Computed values

1. Cu4PtCo(10-10) in P-3m1, 9.0 Å thin film: r2SCAN work function φ 4.74 eV
2. Mn2CeGe4O12 in P4/nbm, Mg at an interstitial site: r2SCAN+U (remark: with one Mn atom pushed out of its site) relaxation volume of one Mg interstitial 7.0 Å3
3. CoK3Cl5 in I4/mcm: r2SCAN+U+rVV10 shifted to the HSE06 gap real part of the refractive index at 589 nm with the electric field perpendicular to c 1.65, refractive index nc at 589 nm 1.66
4. Pd2W in Immm: PET-OMat-S (machine-learned potential) B0 219 GPa
5. V6Cu11O26 in P-1: r2SCAN electron effective mass in a direction tilted 34 degrees from the c axis 21 m_0, electron effective mass at 30° from the normal to the bc plane 30 m_0
6. Al2Zn3S6 in R3: r2SCAN mean polar LO phonon energy 42 meV
7. single-layer MoTe2/Ag(100) interface: r2SCAN+rVV10 unrelaxed separation energy per unit area 0.768 J/m², interlayer distance 2.80 Å, contact work function 4.36 eV
8. Sn2AgLa5 in I4/mmm, neutral La-on-Sn antisite, vs. pure elements, 32 atoms/cell: HSE06 (remark: doubtful: it includes the strain energy of another functional's geometry) ΔEf 2.71 eV